We ran r2SCAN on CaPdAl4 [Cmcm] and found that its distance to the convex hull is 64 meV per atom, its atomization energy per atom is 3.93 eV per atom, its electronic density of states at the Fermi level N(E_F) is 0.30 per eV per atom, its unrenormalised electronic heat capacity coefficient is 4.20 mJ/(mol K²) and its volumetric mass density is 3.77 g/cm^3.
We ran PBEsol+DMFT on the Ru-Co compound Ru3Co2 [I4/mmm, tetragonal] (+2.4% uniaxial strain along [001]) and found that its Sommerfeld parameter γ is 28.880 mJ/(mol K²).
We ran r2SCAN on the Zr-Nb-Bi compound ZrNbBi [I4/mmm, tetragonal] and found that its distance to the convex hull is 44 meV per atom, its atomization energy per atom is 5.08 eV per atom, its electronic density of states at the Fermi level N(E_F) is 0.52 per eV per atom, its unrenormalised electronic heat capacity coefficient is 3.69 mJ/(mol K²), its volumetric mass density is 9.68 g/cm^3 and its spin-orbit-corrected formation energy per atom is -0.238 eV per atom.
When Ba2Ca6Pt [Fm-3m] is calculated with r2SCAN, the distance to the convex hull is 15 meV per atom, the atomization energy per atom is 2.75 eV per atom, the electronic density of states at the Fermi level N(E_F) is 0.75 per eV per atom, the unrenormalised electronic heat capacity coefficient is 15.84 mJ/(mol K²), the volumetric mass density is 3.00 g/cm^3 and the spin-orbit-corrected formation energy per atom is -0.262 eV per atom.
When PtPd2Tl [C2/m] is calculated with PBEsol+DMFT, the Sommerfeld parameter γ is 6.444 mJ/(mol K²).
We ran r2SCAN+rVV10 on glassy Ga6Ge25Sb14Se55 (remark: a learned potential made the glass) and found that its vibrational entropy at 300 K is 4.97 k_B per atom and its ZPVE is 25.4 meV per atom.
When K3HgO [P21/m] is calculated with r2SCAN+rVV10, the distance to the convex hull is 43 meV per atom, the atomization energy per atom is 2.05 eV per atom, the electronic density of states at the Fermi level N(E_F) is 0.14 per eV per atom, the unrenormalised electronic heat capacity coefficient is 1.65 mJ/(mol K²), the volumetric mass density is 3.94 g/cm^3 and the spin-orbit-corrected formation energy per atom is -0.788 eV per atom.
We ran r2SCAN on La2Pt3As [Fmmm] and found that its distance to the convex hull is 59 meV per atom, its atomization energy per atom is 5.90 eV per atom, its electronic density of states at the Fermi level N(E_F) is 0.28 per eV per atom, its unrenormalised electronic heat capacity coefficient is 4.02 mJ/(mol K²), its volumetric mass density is 11.39 g/cm^3 and its spin-orbit-corrected formation energy per atom is -1.242 eV per atom.
We ran PBEsol+DMFT on the Ru-Cu compound RuCu8 [I4/mmm, tetragonal] and found that its Sommerfeld parameter γ is 17.388 mJ/(mol K²).
When Pd5AlP (palladium aluminum phosphide) [P4/mmm, tetragonal] is calculated with r2SCAN, the distance to the convex hull is 0.0 meV per atom, the atomization energy per atom is 4.60 eV per atom, the electronic density of states at the Fermi level N(E_F) is 0.13 per eV per atom, the unrenormalised electronic heat capacity coefficient is 2.17 mJ/(mol K²) and the volumetric mass density is 9.55 g/cm^3.
We ran harmonic phonons in HSE06 (with PBEsol+U's Born charges) on VSiO(PO4)2 [P4/ncc, tetragonal] and found that its HSE06 vibrational entropy S_vib at 298 K is 198 J/(mol K), its heat capacity at 298 K in the harmonic approximation (HSE06) is 199 J/(mol K), its HSE06 ratio of the top to the bottom of the first phonon gap (1 if gapless) is 1.02, its highest Γ-point phonon frequency without LO-TO splitting (HSE06) is 1344 cm-1, its HSE06 most negative phonon frequency (0 if no imaginary modes) is 0 cm-1 and its lowest HSE06 optical phonon frequency at Γ (negative if imaginary) is 55 cm-1.
We ran r2SCAN on the Ni-Pd-Zn compound NiPdZn2 [Fm-3m, cubic] and found that its distance to the convex hull is 55 meV per atom, its atomization energy per atom is 3.29 eV per atom, its electronic density of states at the Fermi level N(E_F) is 0.53 per eV per atom, its unrenormalised electronic heat capacity coefficient is 5.00 mJ/(mol K²) and its volumetric mass density is 9.57 g/cm^3.